Computed values

compound  space group  method  result
Ga1 Ir1 Se3  P2_1/m  r2SCAN+rVV10  B/G ratio 1.86; P-wave velocity V_P 3.03 km s⁻¹; v_t 1.69 km s⁻¹; average sound velocity 1.89 km s⁻¹; characteristic Debye temperature Θ 198 K; theoretical minimum κ_L 0.44 W/m·K
Co2 Fe3 O24 P6 V1  P1  r2SCAN+U  modulus of rigidity 52.9 GPa; Young modulus 141 GPa; Poisson coefficient 0.34; volumetric mass density 3.50 g/cc; bulk modulus −V(∂P/∂V) 142 GPa; A^U 0.43